{"compound": "Sc3SnB", "space_group": "Pm-3m, cubic", "system": "neutral Sc vacancy (V_Sc), Sc-rich", "method": "r2SCAN", "ΔE_f without atomic relaxation [eV]": 4.41, "Δμ_tot [μ_B]": 0.0}
{"compound": "BaZnPF", "space_group": "P4/nmm", "system": "neutral P vacancy, P-rich", "method": "r2SCAN", "ΔE_f without atomic relaxation [eV]": 2.65}
{"compound": "Sb16Se21S3", "space_group": "P-1, triclinic", "system": "neutral Se vacancy (V_Se), site 2i at 0.14 0.45 0.71, Se-rich", "method": "r²SCAN+rVV10", "ΔE_f without atomic relaxation [eV]": 2.20, "Δμ_tot [μ_B]": 0.0}
{"compound": "CuHg2AlS4", "space_group": "I-4", "system": "neutral Hg vacancy, site 2c at 0 0.5 0.25, Hg-rich", "method": "r2SCAN", "ΔE_f without atomic relaxation [eV]": 1.78}
{"compound": "CaB2C2", "space_group": "I4/mcm, tetragonal", "system": "neutral C vacancy (V_C), C-rich", "method": "r2SCAN", "ΔE_f without atomic relaxation [eV]": 3.79, "Δμ_tot [μ_B]": 0.0}
{"compound": "Mg6Cu16Si7", "space_group": "Fm-3m, cubic", "system": "neutral Mg vacancy (V_Mg), Mg-rich", "method": "r2SCAN", "ΔE_f without atomic relaxation [eV]": 1.51, "Δμ_tot [μ_B]": 0.0}
{"compound": "Y2B3C2", "space_group": "Cmmm, orthorhombic", "system": "neutral C vacancy (V_C), C-rich", "method": "r2SCAN", "ΔE_f without atomic relaxation [eV]": 2.46}
{"compound": "LaFeSi2", "space_group": "Cmcm", "system": "neutral Fe vacancy, Fe-rich", "method": "r2SCAN", "ΔE_f without atomic relaxation [eV]": 1.27, "Δμ_tot [μ_B]": 2.3}
{"compound": "WMoS4", "space_group": "Amm2, orthorhombic", "system": "neutral Mo vacancy (V_Mo), Mo-rich", "method": "r²SCAN+rVV10", "ΔE_f without atomic relaxation [eV]": 7.39, "Δμ_tot [μ_B]": 0.0}
{"compound": "Co21Sn2B6", "space_group": "Fm-3m, cubic", "system": "neutral Co vacancy (V_Co), site 32f at 0.39 0.39 0.39, Co-rich", "method": "r2SCAN", "ΔE_f without atomic relaxation [eV]": 1.48, "Δμ_tot [μ_B]": -1.1}
{"compound": "SrTeO3", "space_group": "P2_1/c, monoclinic", "system": "neutral O vacancy (V_O), site 4e at 0.22 0.03 0.94, O-rich", "method": "r2SCAN", "ΔE_f without atomic relaxation [eV]": 3.50, "Δμ_tot [μ_B]": 0.0}
{"compound": "HoZrSb", "space_group": "I4/mmm", "system": "neutral Sb vacancy, Sb-rich", "method": "r²SCAN+rVV10", "ΔE_f without atomic relaxation [eV]": 4.79}
{"compound": "Sr8Co8O23", "space_group": "I4mm, tetragonal", "system": "neutral O vacancy (V_O), site 8c at 0.12 0.12 0.71, O-rich", "method": "r²SCAN+U", "ΔE_f without atomic relaxation [eV]": 1.43}
{"compound": "Y5ScN6", "space_group": "C2/m, monoclinic", "system": "neutral Sc vacancy (V_Sc), Sc-rich", "method": "r2SCAN", "ΔE_f without atomic relaxation [eV]": 11.32}
{"compound": "Fe2Si", "space_group": "P-3m1, trigonal", "system": "neutral Fe vacancy (V_Fe), site 1b at 0 0 0.5, Fe-rich", "method": "r2SCAN", "ΔE_f without atomic relaxation [eV]": 1.13, "Δμ_tot [μ_B]": 0.0}
{"compound": "tetragonal Nb5Ge3", "system": "neutral Nb vacancy (V_Nb), site 4c at 0 0 0, Nb-rich", "method": "r2SCAN", "ΔE_f without atomic relaxation [eV]": 2.67, "Δμ_tot [μ_B]": 0.0}
{"compound": "NdCrS3", "space_group": "Pnma, orthorhombic", "system": "neutral S vacancy (V_S), site 4c at 0.48 0.25 0.11, S-rich", "method": "r2SCAN", "ΔE_f without atomic relaxation [eV]": 3.09, "change in total magnetic moment excluding 4f moments [μ_B]": 0.0}
{"compound": "YAlC", "space_group": "Cmcm, orthorhombic", "system": "neutral Al vacancy (V_Al), Al-rich", "method": "r²SCAN+rVV10", "ΔE_f without atomic relaxation [eV]": 3.98}
{"compound": "Tm2O2S", "space_group": "P-3m1, trigonal", "system": "neutral O vacancy (V_O), O-rich", "method": "r2SCAN", "ΔE_f without atomic relaxation [eV]": 7.08, "change in total magnetic moment excluding 4f moments [μ_B]": 0.0}
{"compound": "InP", "system": "neutral P vacancy (V_P), P-rich", "method": "r²SCAN+rVV10", "ΔE_f without atomic relaxation [eV]": 3.42, "Δμ_tot [μ_B]": 1}
{"compound": "Ba8HfTi7O24", "space_group": "I4mm, tetragonal", "system": "neutral Hf vacancy (V_Hf), Hf-rich", "method": "r2SCAN", "ΔE_f without atomic relaxation [eV]": 18.08, "Δμ_tot [μ_B]": 2}
{"compound": "Li5Tl2", "space_group": "R-3m, rhombohedral", "system": "neutral Li vacancy (V_Li), site 3a at 0 0 0, Li-rich", "method": "r2SCAN", "ΔE_f without atomic relaxation [eV]": 0.96}
{"compound": "YBiO4", "space_group": "C2/c", "system": "neutral Bi vacancy, Bi-rich", "method": "r2SCAN", "ΔE_f without atomic relaxation [eV]": 11.18, "Δμ_tot [μ_B]": 1}
{"compound": "tetragonal PbTiO3", "space_group": "P4mm", "system": "neutral O vacancy, site 2c at 0.5 0 0.35, O-rich", "method": "r2SCAN", "ΔE_f without atomic relaxation [eV]": 5.56, "Δμ_tot [μ_B]": 0.0}
{"compound": "Ga8BiAs7", "space_group": "F-43m, cubic", "system": "neutral As vacancy (V_As), site 24g at 0.0 0.25 0.25, As-rich", "method": "r2SCAN", "ΔE_f without atomic relaxation [eV]": 3.64}
{"compound": "Mn3GaC", "space_group": "Pm-3m, cubic", "system": "neutral C vacancy (V_C), C-rich", "method": "r2SCAN", "ΔE_f without atomic relaxation [eV]": 0.47, "Δμ_tot [μ_B]": 0.5}
{"compound": "Ni2ZrSn", "space_group": "Fm-3m", "system": "neutral Zr vacancy, Zr-rich", "method": "r2SCAN", "ΔE_f without atomic relaxation [eV]": 3.21, "Δμ_tot [μ_B]": 0.0}
{"compound": "Zr5Ti7O24", "space_group": "Pc, monoclinic", "system": "neutral O vacancy (V_O), site 2a at 0.23 0.17 0.35, O-rich", "method": "r2SCAN", "ΔE_f without atomic relaxation [eV]": 5.83, "Δμ_tot [μ_B]": 0.0}
{"compound": "LaRh2Si2", "space_group": "I4/mmm, tetragonal", "system": "neutral La vacancy (V_La), La-rich", "method": "r2SCAN", "ΔE_f without atomic relaxation [eV]": 4.13, "Δμ_tot [μ_B]": 0.0}
{"compound": "double perovskite Ba2HoRuO6", "system": "neutral O vacancy (V_O), O-rich", "method": "r2SCAN", "ΔE_f without atomic relaxation [eV]": 4.76}
{"compound": "Heusler Rh2MnGe", "space_group": "Fm-3m, cubic", "system": "neutral Ge vacancy (V_Ge), Ge-rich", "method": "r2SCAN", "ΔE_f without atomic relaxation [eV]": 2.06}
{"compound": "CaCu5-type LaNi5", "system": "neutral La vacancy (V_La), La-rich", "method": "r2SCAN", "ΔE_f without atomic relaxation [eV]": 5.08}